CdI2-type zirconium(IV) telluride by r2SCAN+D4 → unit-cell volume (Z = 1) 94.59 Å³, volume per atom 31.53 Å³
monoclinic Ta5W3 (space group P2/m) by GGA-PBE → unit-cell volume 139.0 Å³, number of formula units Z 1, volume per atom 17.38 Å³
tetragonal NbBa2ScO6 (space group P4/mmm) by SevenNet-l3i5 (machine-learned potential) → unit-cell volume 145.7 Å³, number of formula units Z 1
δ-lanthanum metaborate by r²SCAN → unit-cell volume 364.0 Å³, number of formula units Z 4, volume per atom 9.100 Å³
tetragonal lithium gallium diselenide (space group P-4m2) by r²SCAN → unit-cell volume 92.09 Å³, number of atoms in the cell 4, volume per atom 23.02 Å³
WC-type niobium(III) nitride by PET-OMat-S (machine-learned potential) → unit-cell volume (Z = 1) 22.22 Å³, volume per atom 11.11 Å³
orthorhombic AlMg2AgS4 (space group Pmn21) by HSEsol → unit-cell volume 345.8 Å³, number of atoms in the cell 16
Fe2CoCu (space group P2/m) by LDA → unit-cell volume 43.09 Å³, number of formula units Z 1
tetragonal Mn2Na2CS (space group P4mm) by LDA → unit-cell volume 103.0 Å³, number of atoms in the cell 6
tetragonal Cu2CeRbF8 (space group I422) by r2SCAN+U → unit-cell volume 365.8 Å³, number of atoms in the cell 24
zinc-blende ZnTe by PET-OMAD-S (machine-learned potential) → unit-cell volume (8 atoms) 224.1 Å³
orthorhombic ordered In0.5Ga0.5As0.75Sb0.25 (space group Amm2) by GGA-PBEsol → unit-cell volume (16 atoms) 430.4 Å³
monoclinic Cd11PdC12N24 (space group C2/m) by B3LYP → unit-cell volume 1310 Å³, number of formula units Z 2
Sr2HfS4 (space group Pbam) by r²SCAN → unit-cell volume 349.8 Å³, number of atoms in the cell 14, volume per atom 24.98 Å³
rhombohedral BaPdB2O6 (space group R-3) by r2SCAN+rVV10 → unit-cell volume (hexagonal axes, 30 atoms) 368.4 Å³
monoclinic BiFeSbF8 (space group Cm) by r2SCAN+rVV10 → unit-cell volume (Z = 2) 312.7 Å³
cubic AgPt7 (space group Fm-3m) by GGA-PBEsol → unit-cell volume (Z = 4) 484.4 Å³, volume per atom 15.14 Å³
Sr2ZnNAs (space group P21/m) by GGA-PBEsol → unit-cell volume 221.2 Å³, number of formula units Z 2
rhombohedral IrUPN (space group R-3m) by r²SCAN → unit-cell volume (hexagonal axes) 373.7 Å³, number of formula units Z 6
fluorite-type osmium(IV) oxide by r²SCAN → unit-cell volume 112.7 Å³, number of atoms in the cell 12
trigonal BiBaLiI6 (space group P312) by SevenNet-l3i5 (machine-learned potential) → unit-cell volume 408.9 Å³, number of formula units Z 1, volume per atom 45.43 Å³
Re4CoAl4 (space group I4mm) by r²SCAN → unit-cell volume (18 atoms) 245.9 Å³
Li2PtGe2 (space group R-3m) by r²SCAN → unit-cell volume (hexagonal axes, 15 atoms) 214.3 Å³
trigonal Zr2LuN3 (space group P-3m1) by optB86b-vdW+U → unit-cell volume (Z = 1) 74.00 Å³
Ti2Nb2Ga (space group I4/mmm) by r²SCAN → unit-cell volume (10 atoms) 168.8 Å³
CrB-type manganese monoboride by r²SCAN → unit-cell volume (8 atoms) 66.72 Å³
rhombohedral NaPCO (space group R3m) by LAK → unit-cell volume (hexagonal axes, 12 atoms) 235.6 Å³
Ca2Al2Se5 (space group P-3m1) by PBEsol+D3(BJ) → unit-cell volume (Z = 1) 219.4 Å³
cubic VCsN2 (space group Fd-3m) by optB86b-vdW → unit-cell volume (32 atoms) 581.3 Å³
Mn4Fe4Co7Si5 (space group P1) by r²SCAN → unit-cell volume (Z = 1) 216.6 Å³
cubic Mn23Th6 (space group Fm-3m) by r²SCAN → unit-cell volume (116 atoms) 2126 Å³
rhombohedral ordered Mg0.5Zn0.5S (space group R3m) by TM → unit-cell volume (hexagonal axes) 249.8 Å³, number of atoms in the cell 12, volume per atom 20.82 Å³